Simulation summary

| formula | space group | experiment | theory | result |
|---|---|---|---|---|
| wurtzite CdS | - | zone-centre LO phonon = 304 cm⁻¹ (wurtzite) | hybrid DFT (HSE06) | highest phonon at Γ with LO-TO splitting 297 cm⁻¹ |
| tetragonal Na3PS4 | P-421c | - | revPBE+D3 | highest phonon at Γ with LO-TO splitting 554 cm⁻¹ |
| 1T-ZrSe2 | P-3m1, No. 164 | - | r2SCAN+D3 | highest phonon at Γ with LO-TO splitting 265 cm⁻¹ |
| γ-CuI | - | zone-centre LO phonon = 151 cm⁻¹ (zincblende, 40 K) | r2SCAN+rVV10 | highest phonon at Γ with LO-TO splitting 151 cm⁻¹; LO phonon at Γ 151 cm⁻¹ |
| cubic BaF2 | Fm-3m, No. 225 | zone-centre LO phonon = 326 cm⁻¹ (fluorite, 298 K) | DFT (PBE) | highest phonon at Γ with LO-TO splitting 323 cm⁻¹; LO phonon at Γ 323 cm⁻¹ |
| sphalerite (ZnS) | - | zone-centre LO phonon = 355 cm⁻¹ (sphalerite) | PBE+D3 | highest phonon at Γ with LO-TO splitting 340 cm⁻¹; LO phonon at Γ 340 cm⁻¹ |